{"compound": "C3H7NO2", "space_group": "#2", "system": "at p = 2 GPa", "method": "HSE06+D3", "remark": "doubtful: two programs disagree under rVV10", "electron effective mass m* [mₑ]": 2.67}
{"compound": "ordered GaCl0.5Br2.5", "space_group": "#6", "method": "r2SCAN+D3(BJ)", "electron effective mass m* [mₑ]": 0.52}
{"compound": "ScAsSe3", "space_group": "P21/m", "method": "optB88-vdW", "remark": "doubtful", "electron effective mass m* [mₑ]": 0.18}
{"compound": "C6H6S6", "space_group": "#14", "method": "r2SCAN+D3(BJ)", "electron effective mass m* [mₑ]": 1.49}
{"compound": "LiTl2TiCl6", "space_group": "#12", "method": "r2SCAN+U+rVV10", "electron effective mass m* [mₑ]": 6.90}
{"compound": "SbNSe", "space_group": "#14", "system": "(001)-plane biaxial strain: -1%", "method": "rev-vdW-DF2", "electron effective mass m* [mₑ]": 0.69}
{"compound": "ordered SnSe0.5Te0.5", "system": "free-standing 2D crystal, in-plane ε_xx = ε_yy = +1%", "method": "HSE12s", "electron effective mass m* [mₑ]": 0.16}
{"compound": "BaAs2B2O7", "space_group": "#155", "method": "DFT-r2SCAN", "electron effective mass m* [mₑ]": 0.90}
{"compound": "La7Br12Cl", "space_group": "#148", "method": "r2SCAN+rVV10", "electron effective mass m* [mₑ]": 1.50}
{"compound": "BiInS3", "space_group": "#160", "method": "r2SCAN+D3(BJ)", "electron effective mass m* [mₑ]": 0.26}
{"compound": "CaAg(SO4)2", "space_group": "#2", "method": "DFT-r2SCAN", "electron effective mass m* [mₑ]": 8.20}
{"compound": "In2Sn3F8", "space_group": "C2/c", "method": "r2SCAN+rVV10", "electron effective mass m* [mₑ]": 0.81}
{"compound": "chalcopyrite CuGaTe2", "space_group": "#122", "system": "[100] axis strained by +3%, remaining dimensions unchanged", "method": "DFT-r2SCAN", "electron effective mass m* [mₑ]": 0.06}
{"compound": "BaRuO5", "space_group": "#167", "method": "DFT-r2SCAN", "electron effective mass m* [mₑ]": 6.00}
{"compound": "ErVF6", "space_group": "#225", "method": "r2SCAN+U", "electron effective mass m* [mₑ]": 5.90}
{"compound": "Cd2Mg4S5Se", "space_group": "#160", "method": "LDA+U", "electron effective mass m* [mₑ]": 0.20}
{"compound": "Ag2MgSiS4", "space_group": "#121", "method": "DFT-r2SCAN", "electron effective mass m* [mₑ]": 0.27}
{"compound": "Cr3(P2O7)2", "space_group": "P-1", "method": "r2SCAN+U", "electron effective mass m* [mₑ]": 5.30}
{"compound": "Cu(O2)(SeO3)", "space_group": "#14", "method": "DFT-r2SCAN", "electron effective mass m* [mₑ]": 5.60}
{"compound": "MnCr(PO4)2", "space_group": "#11", "method": "r2SCAN+U", "electron effective mass m* [mₑ]": 3.30}
{"compound": "Na4BaCl6", "space_group": "#63", "method": "r2SCAN+rVV10", "electron effective mass m* [mₑ]": 1.00}
{"compound": "Sr2Zr3O8", "space_group": "#12", "method": "DFT-r2SCAN", "electron effective mass m* [mₑ]": 1.29}
{"compound": "YAuOTe", "space_group": "#67", "method": "DFT-r2SCAN", "electron effective mass m* [mₑ]": 0.62}
{"compound": "HgCrSbCl6", "space_group": "#149", "method": "r2SCAN+U+rVV10", "electron effective mass m* [mₑ]": 14.00}
{"compound": "C5H13ClN2O", "space_group": "#4", "method": "r2SCAN+rVV10", "electron effective mass m* [mₑ]": 7.20}
{"compound": "LiUCl4", "space_group": "#88", "method": "r2SCAN+U", "electron effective mass m* [mₑ]": 26.00}
{"compound": "LuGa2N3", "space_group": "#44", "method": "DFT-PBEsol", "electron effective mass m* [mₑ]": 0.23}
{"compound": "NaScS2O8", "space_group": "#164", "method": "DFT (LDA)", "electron effective mass m* [mₑ]": 1.10}
{"compound": "Cs2ZnTiS4", "space_group": "Fddd", "method": "r2SCAN+rVV10", "electron effective mass m* [mₑ]": 2.30}
{"compound": "ordered Hf0.75Zr0.25O2", "space_group": "#121", "method": "DFT-r2SCAN", "electron effective mass m* [mₑ]": 1.20}
{"compound": "KNbH2Cl8", "space_group": "#2", "method": "r2SCAN+rVV10", "electron effective mass m* [mₑ]": 5.90}
{"compound": "ordered Cs0.75Rb0.25Sr0.5Ca0.5As", "space_group": "#42", "method": "DFT-r2SCAN", "electron effective mass m* [mₑ]": 0.25}